Computed values

| formula | symmetry | method | result |
|---|---|---|---|
| HoFeO3 | Pnma | BLYP | cell volume 233.2 Å³; number of formula units Z 4 |
| InAsO4 | I4_1/a | r2SCAN+rVV10 | unit-cell volume (Z = 4) 258.5 Å³ |
| Al2AsP | P3m1 | PBE+D3 | unit cell volume 174.8 Å³; number of atoms in the cell 8 |
| V3O2Te4 | C2/m | r2SCAN+rVV10 | unit-cell volume (Z = 2) 425.7 Å³ |
| InAu2Bi | Pmmn | HSE06 | unit cell volume 192.5 Å³; number of formula units Z 2 |
| Zn6MgS6Se | R3m | PBEsol | unit cell volume (hexagonal axes) 844.4 Å³; number of atoms in the cell 42; volume per atom 20.11 Å³ |
| Ti2Ir2In | P4/mbm | r2SCAN | cell volume (Z = 2) 165.4 Å³; volume per atom 16.54 Å³ |
| Mg2Zn4Se5Te | P3 | r2SCANh+SOC | cell volume (12 atoms) 298.0 Å³ |
| rocksalt LaSb | - | LAK | cell volume (8 atoms) 296.6 Å³; volume per atom 37.08 Å³ |
| ZnSn | P-6m2 | PBEsol | unit cell volume 43.04 Å³; number of formula units Z 1 |
| Rb2ErInI6 | R-3 | r2SCAN+rVV10 | volume of the unit cell (hexagonal axes) 1364 Å³; number of formula units Z 3 |
| Ti2MoGe2 | C2/m | PET-MAD-S 1.6 (machine-learned potential) | unit cell volume 158.9 Å³; number of formula units Z 2 |
| As2Se3 | C2/m | PET-OMat-S+D3(BJ) (machine-learned potential) | conventional cell volume 464.4 Å³; number of atoms in the cell 20 |
| LaNiC2 | Amm2 | r2SCAN | volume of the unit cell 111.2 Å³; number of formula units Z 2 |
| AlInGaBSb2As2 | Pm | r2SCANh+SOC | unit cell volume (8 atoms) 193.9 Å³; volume per atom 24.24 Å³ |
| GeSiC2 | Ama2 | PBEsol | unit cell volume 221.7 Å³; number of formula units Z 4 |
| CeCo4B4 | P4_2/nmc | r2SCAN | volume of the unit cell 177.7 Å³; number of atoms in the cell 18 |
| Y3IrAu2 | P4/mmm | r2SCAN | unit cell volume 131.9 Å³; number of formula units Z 1 |
| rocksalt CdTe | - | PBE | volume of the unit cell 230.4 Å³; number of atoms in the cell 8; volume per atom 28.80 Å³ |
| Cu15TaNb4S20 | P-42m | r2SCAN | unit cell volume 809.6 Å³; number of formula units Z 1 |
| WCo2Ni | P4/mmm | r2SCAN | unit cell volume (4 atoms) 46.04 Å³ |
| SrMn2O8 | Fddd | r2SCAN+U | conventional cell volume 1185 Å³; number of atoms in the cell 88 |
| ZrW2Se8 | P-3m1 | r2SCAN+D3(BJ) | volume of the conventional unit cell 318.1 Å³; number of formula units Z 1; volume per atom 28.92 Å³ |
| Al4N2PAs | Cm | MACE-MPA-0 (machine-learned potential) | unit cell volume (16 atoms) 248.9 Å³; volume per atom 15.56 Å³ |
| Ag3AsO4 | R3c | MACE-MPA-0 (machine-learned potential) | unit cell volume (hexagonal axes, 48 atoms) 741.5 Å³; volume per atom 15.45 Å³ |
| Y5RhAu4 | P4/mmm | PET-MAD-S 1.6 (machine-learned potential) | cell volume 225.9 Å³; number of formula units Z 1; volume per atom 22.59 Å³ |
| RbAsOF2 | P2_12_12_1 | r2SCAN | unit cell volume (20 atoms) 354.0 Å³ |
| Hf2Ge | I4/mcm | PET-MAD-S 1.6 (machine-learned potential) | cell volume V (12 atoms) 229.3 Å³; volume per atom 19.11 Å³ |
| VReS3Se | P3m1 | PBE+D3(BJ) | unit cell volume 103.8 Å³; number of formula units Z 1 |
| Ti4CN3 | P4/mmm | WC | unit cell volume (Z = 1) 75.90 Å³ |
| Si7C | P-43m | GFN1-xTB (tight binding) | unit-cell volume (Z = 1) 151.1 Å³; volume per atom 18.89 Å³ |
| GdRh2Si2 | I4/mmm | LDA | unit-cell volume 157.7 Å³; number of atoms in the cell 10; volume per atom 15.77 Å³ |